{"formula": "Sr2Ge", "sg": "#225", "xc": "HSE06 hybrid DFT", "electron effective mass m* [m₀]": 0.52}
{"formula": "Sr5MnFe4O10", "sg": "#69", "xc": "r2SCAN+U", "electron effective mass m* [m₀]": 0.37}
{"formula": "La3Y4Ag", "sg": "#123", "xc": "r2SCAN meta-GGA", "bare Drude plasma energy [eV]": 2.98, "minimum principal-axis bare plasma energy ħω_p,min [eV]": 1.21, "lowest-energy plasmon [eV]": 10.68, "quasi-static Q_LSPR (−ε1/ε2) at 633 nm": 0.25, "solar absorptivity of the opaque material [%]": 40, "daylight transmittance of a 10 nm film [%]": 25}
{"formula": "Sr2Pt4GaAl3", "sg": "#115", "xc": "r2SCAN meta-GGA", "Sr 4d PDOS at EF (states/eV/Sr atom)": 0.40, "Pt 5d PDOS at EF (states/eV/Pt atom)": 0.28, "Ga 4s PDOS at EF (states/eV/Ga atom)": 0.053, "Ga 4p PDOS at EF (states/eV/Ga atom)": 0.59, "Al 3p PDOS at EF (states/eV/Al atom)": 0.42}
{"formula": "TlRa2Cu2CmO7", "sg": "Pmm2", "xc": "r2SCAN meta-GGA", "Cu-projected spin moment magnitude from a calculation with spin-orbit coupling [μB]": 0.46, "Cm-site μ_spin magnitude (incl. SO coupling) [μB]": 6.26}
{"formula": "Ag7Au3", "sg": "C2/m", "xc": "r2SCAN meta-GGA", "Ag–Ag nearest-neighbor distance [Å]": 2.89, "dNN(Ag–Au) [Å]": 2.89}
{"formula": "La2AgAl7", "sg": "#99", "xc": "r2SCAN meta-GGA", "volume-normalised absorption cross-section of a small spherical particle in water over 400–700 nm [μm²/μm³]": 12, "volume-normalised absorption cross-section of a small spherical particle in water over 700–1350 nm [μm²/μm³]": 3.9}
{"formula": "Tb2S3", "sg": "Pnma", "xc": "r2SCAN meta-GGA", "mean onsite force constant of the terbium atoms [N/m]": 133, "mean onsite force constant of the sulfur atoms [N/m]": 114}
{"formula": "Sc3Se2S", "sg": "Immm", "xc": "r2SCAN meta-GGA", "ΔHf [eV per atom]": -1.9}
{"formula": "Mg14NiVO16", "sg": "#123", "case": "absolute temperature 300 K", "xc": "r2SCAN+U", "ω at 50% κph accumulation [cm⁻¹]": 93, "ω at 90% κph accumulation [cm⁻¹]": 321}
{"formula": "TiAl2 on GaN(000-1)", "xc": "r2SCAN meta-GGA", "interfacial energy per unit area (γ_int) [J/m2]": -0.40}
{"formula": "β-Ga2O3/β-(Al0.375Ga0.625)2O3 heterostructure, pseudomorphic on β-Ga2O3(010)", "xc": "a dielectric-dependent hybrid + spin-orbit coupling", "conduction band lineup (β-(Al0.375Ga0.625)2O3 measured from β-Ga2O3) [eV]": 0.748, "computed energy gap of β-Ga2O3 [eV]": 5.04, "computed energy gap of β-(Al0.375Ga0.625)2O3 [eV]": 5.78}